TeSeO<sub>6</sub> (space group C2), nanosheet, 1 layer
functional: PBE+D3(BJ)
cleavage energy E<sub>cl</sub>: 0.23 J/m^2

BiSbSe<sub>2</sub>Te (space group R3m), nanosheet, 2 layers
functional: PET-OMat-S+D3(BJ) (machine-learned potential)
cleavage energy E<sub>cl</sub>: 0.41 J/m^2

AgScP<sub>2</sub>S<sub>6</sub> (space group P-31c), nanosheet, 1 layer
functional: PBE+D3(BJ)
cleavage energy E<sub>cl</sub>: 0.33 J/m^2

bismuth telluride (Bi<sub>2</sub>Te<sub>3</sub>) (space group R-3m), nanosheet, 1 layer
functional: MACE-MPA-0+D3(BJ) (machine-learned potential)
cleavage energy E<sub>cl</sub>: 0.49 J/m^2